HSEsol run on Y2SiS (R-3m) finished: conventional cell volume (hexagonal axes) = 271.2 Å³, number of atoms in the cell = 12
DFT-r2SCAN run on Ca7Pd3O12 (C2) finished: conventional cell volume = 554.4 Å³, number of atoms in the cell = 44
r2SCAN+rVV10 run on TaGa2Al (I-4m2) finished: conventional cell volume = 123.3 Å³, number of atoms in the cell = 8
DFT-HSE06 run on NpOs2Si2 (I4/mmm) finished: conventional cell volume = 168.2 Å³, number of formula units Z = 2
DFT-r2SCAN run on ScUO4 (P4/mmm) finished: conventional cell volume (Z = 1) = 69.90 Å³
DFT-PBEsol run on Mg4Ta2Pd3Ir3 (P4/mmm) finished: conventional cell volume (12 atoms) = 184.1 Å³
DFT (LDA) run on ZrSe2 (P-3m1) finished: conventional cell volume = 70.68 Å³, number of atoms in the cell = 3
PET-MAD-S 1.6 (machine-learned potential) run on SnPb3S2SeTe (I4mm) finished: conventional cell volume (Z = 4) = 944.6 Å³
DFT-r2SCAN run on CeCmO4 (P4/mmm) finished: conventional cell volume (6 atoms) = 79.38 Å³
r2SCAN+rVV10 run on Tl3PbF5 (P4/nmm) finished: conventional cell volume = 368.3 Å³, number of formula units Z = 2
HSE12s+SOC run on chalcopyrite ZnSnAs2 (I-42d) finished: conventional cell volume = 408.1 Å³, number of atoms in the cell = 16, volume per atom = 25.50 Å³
DFT-r2SCAN run on Mg2Ni3Si (R-3m) finished: conventional cell volume (hexagonal axes) = 232.7 Å³, number of atoms in the cell = 18
DFT-PBEsol run on B2AsP (P-4m2) finished: conventional cell volume (4 atoms) = 50.21 Å³
DFT-PBE run on MnCoO2 (I41/amd) finished: conventional cell volume = 160.0 Å³, number of formula units Z = 4, volume per atom = 10.00 Å³
DFT-r2SCAN run on AgInTeSe (P2_1) finished: conventional cell volume (16 atoms) = 498.0 Å³
PET-OMAD-S+D3(BJ) (machine-learned potential) run on In2TeSe (R3m) finished: conventional cell volume (hexagonal axes) = 717.9 Å³, number of formula units Z = 6, volume per atom = 29.91 Å³